Calculated properties

## CuC2S2O6F6 [P-1], (001) surface, ending in 2 F over F, from the bulk band edges
hybrid DFT (HSE06) results
surface IP: 8.57 eV

## InGa3As4 [P-43m], (100) surface, ending in half a plane of Ga over 2 As, from the bulk band edges
r²SCAN+rVV10 results
surface IP: 4.88 eV

## RbVO2(SeO4)·3H2O [P21], (100) surface, ending in H over O and O, from the bulk band edges
DFT (r2SCAN) results
surface IP: 7.27 eV

## ordered Ba₀.₅Sr₀.₅CuO₂ (001) [Amm2], O-terminated, with Sr beneath, from the bulk band edges
DFT (r2SCAN) results
surface IP: 3.21 eV

## In₂V₂O₇ (010) [Cm], In-terminated, with 2 O beneath, from the bulk band edges
hybrid DFT (HSE06) results
surface IP: 6.12 eV

## Mg₄B₆O₁₂S (110) [I4̄3m]
DFT (r2SCAN) results
surface IP: 6.51 eV

## Rb₂Mn₃O₄ (010) [C2/c], terminated by 2 Rb (out of Rb₂Mn₂O₂), with 2 O, Mn₂O₂ (out of Rb₂Mn₂O₂) and Mn beneath, from the bulk band edges
hybrid DFT (HSE06) results
remark: The ionisation energy lies outside the usual range, so it may be wrong
surface IP: 1.86 eV

## cubic SrHfO3 [Pm-3m], (210) surface, ending in SrO over HfO2, from the bulk band edges
DFT (r2SCAN) results
surface IP: 4.40 eV

## ordered Rb₀.₅K₀.₅SbS₂ (100) [C2], 19.0 Å thick
DFT (r2SCAN) results
surface IP: 4.89 eV

## schafarzikite-type MgSb₂O₄ (110)
DFT (r2SCAN) results
surface IP: 6.26 eV

## Ba₂Pt₃O₈ (111) [C2/m], O-terminated, with PtO beneath, from the bulk band edges
DFT (r2SCAN) results
surface IP: 4.62 eV

## RbAuUSe₃ (130) [Cmcm], Au-terminated, with Rb beneath, from the bulk band edges
r²SCAN+rVV10 results
surface IP: 4.29 eV

## ordered SnS₀.₅Se₁.₅ [Cm], sheet, layer count 1
HISS results
remark: doubtful
surface IP: 6.88 eV

## Ba₂LaTaO₆ (111) [C2/m]
DFT (r2SCAN) results
surface IP: 5.48 eV

## fluorite CaF₂ (311), 6.5 Å thick
r²SCAN+rVV10 results
surface IP: 8.34 eV
expt.: CaF2 (Fm-3m): surface ionisation energy = 11.96 eV (printed as work function, Fermi energy plus half the gap)

## hexagonal Al₄SiC₄ (112̄0), Al₄SiC₄-terminated, with Al₄SiC₄ beneath, from the bulk band edges
hybrid DFT (HSE06) results
surface IP: 5.00 eV

## AlGeO₃ (101̄0) [P3̄1m], AlO₂-terminated, with Ge₂O₂ beneath, from the bulk band edges
DFT (r2SCAN) results
surface IP: 6.94 eV

## CaSeO₃ (001) [P2₁/c], O-terminated, with Ca beneath, from the bulk band edges
hybrid DFT (HSE06) results
surface IP: 6.59 eV

## orthorhombic ZnGeN₂ (010), N-terminated, with ZnGe beneath, from the bulk band edges
DFT (r2SCAN) results
surface IP: 6.29 eV

## ordered Hf₀.₈Ti₀.₂S₀.₂Se₁.₈, sheet
DFT (r2SCAN) results
IP: 5.90 eV

## Ba₂HfTe₂S₂ (100) [I4/mmm], Ba₂HfTe₂S₂-terminated, with Ba₂HfTe₂S₂ beneath, from the bulk band edges
hybrid DFT (HSE06) results
surface IP: 4.86 eV

## ordered AlSb₀.₇₅As₀.₂₅ (210) [P4̄3m], terminated by a half layer of Al, with Al and SbAs beneath, from the bulk band edges
hybrid DFT (HSE06) results
surface IP: 5.08 eV

## C₈H₁₂Cu₂O₈P₂ (001) [P2₁/c], terminated by H (out of H₂P), with H (out of HO), HO, a half layer of C, O (out of HO), HP (out of H₂P) and CH beneath, from the bulk band edges
r²SCAN+rVV10 results
surface IP: 6.70 eV

## Ba(AsF₆)(BF₄) [Pnma], (001) surface, terminated by a half layer of F, with 2 F, As, a half layer of F and 2 F beneath, from the bulk band edges
DFT (r2SCAN) results
surface IP: 10.05 eV